Calculated properties

Al₂Zn [Pnma, No. 62] by DFT (r2SCAN) → wavelength at the reflectance minimum 690 nm, reflectance at the dip 73 %
Sn₃IrNi₂Sc₃ [P6̄2m, No. 189] by DFT (r2SCAN) → wavelength at the reflectance minimum 440 nm, reflectance at the dip 44 %
CaIr3Si2 [P6/mmm] by DFT (r2SCAN) → wavelength at the reflectance minimum 560 nm, reflectance at the dip 57 %
Ru₂MgBaGe₂ [P4mm, No. 99] by DFT (r2SCAN) → wavelength at the reflectance minimum 400 nm, reflectance at the dip 33 %
Ag5Se [P-62m] by DFT (r2SCAN) → wavelength at the reflectance minimum 480 nm, reflectance at the dip 44 %
In₃Se [Imma, No. 74] by r2SCAN+rVV10 → wavelength at the reflectance minimum 470 nm, reflectance at the dip 56 %
ZrTeS [P3m1, No. 156] by r2SCAN+rVV10 → wavelength at the reflectance minimum 430 nm, reflectance at the dip 25 %
Fe₃MnTi₂ [P6₃/mmc, No. 194] by DFT (r2SCAN) → wavelength at the reflectance minimum 400 nm, reflectance at the dip 52 %